{"compound": "CrAu2", "space_group": "C2/m", "method": "r2SCAN meta-GGA", "volume [A^3/atom]": 17}